Computed values

We ran r2SCAN+rVV10 on 1T-palladium ditelluride and found that its ħω_p,a is 5.71 eV, its plasma frequency ωp along b is 5.71 eV, its unscreened plasma frequency along c is 5.17 eV and its largest principal value of the plasma frequency tensor is 5.71 eV. When the Rb-Ba-Pd compound Rb6Ba2Pd (P-3m1) is calculated with r2SCAN+rVV10, the ħω_p,a is 3.45 eV, the plasma frequency ωp along b is 3.45 eV, the unscreened plasma frequency along c is 2.53 eV and the largest principal value of the plasma frequency tensor is 3.45 eV.